Calculations on YSe2 (#71) with r²SCAN+rVV10 yield an electron DOS effective mass of 2.0 mₑ, a N_c at 300 K of 7.4e+19 cm⁻³, a CB1–CB2 separation of 1.01 eV, a m_h* of 0.44 mₑ, a hole density-of-states effective mass of 0.62 mₑ and an effective density of states in the valence band at 300 K of 1.2e+19 cm⁻³.
Calculations on LaIrP (#198) with r2SCAN yield an absorptive part of the interband relative permittivity at 0.5 eV of 37, an absorptive part of the interband relative permittivity at 0.75 eV of 23, an absorptive part of the interband relative permittivity at 1 eV of 22, an absorptive part of the interband relative permittivity at 1.25 eV of 18, an absorptive part of the interband relative permittivity at 1.5 eV of 17 and an absorptive part of the interband relative permittivity at 2 eV of 24.
With r²SCAN+U, we obtain for BaTi3(BO3)4 (#5) an average on-site force constant of Ba of 154 N/m, an average on-site force constant of Ti of 294 N/m, an average on-site force constant of B of 587 N/m and an average on-site force constant of O of 317 N/m.
With r2SCAN, we obtain for FrPd2O3 (R-3m) an energy separation ΔE to the next valence band of 0.00 eV.
Calculations on CaInAlF6 (P312) with PBEsol yield an average ε_∞ of 2.395, a static refractive index n(0) averaged over directions of 1.548 and a birefringence (n_e − n_o) of -0.007.
Calculations on HfZrS2Se2 (#8) (under uniaxial strain of +2% in the [010] direction) with HSE06+D3 yield a lowest zone-centre optic mode frequency (negative when imaginary) of 61.59 cm^-1.
With vdW-DF-cx, we obtain for Na2AuBr (Fm-3m) a lowest zone-centre optic mode frequency (negative when imaginary) of 70.85 cm^-1.
Calculations on EuCdGeSe4 (Ama2) with revPBE yield an E_form of -0.85 eV/atom.
Calculations on Ti2Mn2Ir2GaGe (#115) with r2SCAN yield an ε_1 at 633 nm of 11 and an ε_2 at 633 nm of 19.
Calculations on C10H8CoN6O4S2 (P-1) with r²SCAN+rVV10 yield a band gap pressure coefficient of -31.1 meV/GPa, a calculated ∂E_g/∂(ln V) of 0.59 eV, a calculated direct-gap volume deformation potential a_V of 0.38 eV, a d ln M/d ln V of -0.03 and an inverse volume compressibility of 18.9 GPa.
Calculations on Te vacancy in hexagonal GaTe (P63/mmc) with r²SCAN+rVV10 with HSE06 band edges yield a (0/-) charge transition level above the VBM of 0.44 eV, a (0/-) charge transition level below the CBM of 0.45 eV, a (-/2-) charge transition level above the VBM of 0.69 eV and a (-/2-) charge transition level below the CBM of 0.20 eV.
With r2SCAN, we obtain for ScNiPdAu (#119) a Ni–Au nearest-neighbor distance of 2.77 Å, a Sc–Ni nearest-neighbor distance of 2.77 Å and a Sc–Pd nearest-neighbor distance of 2.77 Å.
With r2SCAN, we obtain for Na2TcF7 (#15) a cell volume per atom of 12.9 A^3/atom.
With r²SCAN+rVV10, we obtain for Tl3Ba2USe6 (#12) an E_hull of 0.0 meV atom⁻¹, a cohesive energy per atom of 4.21 eV/atom, a crystal density of 6.75 g/cm^3 and a DFT+SOC formation energy of -1.369 eV/atom.
With HSE06 with spin–orbit coupling, we obtain for hole transport in MgHfPt2Sb2 (#122) a Seebeck coefficient at 300 K and a carrier concentration of 1e+18 cm⁻³ of 214 μV K⁻¹, a Seebeck coefficient at 300 K and a carrier concentration of 1e+19 cm⁻³ of 128 μV K⁻¹ and a Seebeck coefficient at 300 K and a carrier concentration of 1e+20 cm⁻³ of 66 μV K⁻¹.
Calculations on LaMoO4Cl (#14) with r2SCAN yield a mean La Bader volume of 18.4 Å^3, a mean Mo Bader volume of 9.9 Å^3, a mean O Bader volume of 14.2 Å^3 and a mean Cl Bader volume of 27.6 Å^3.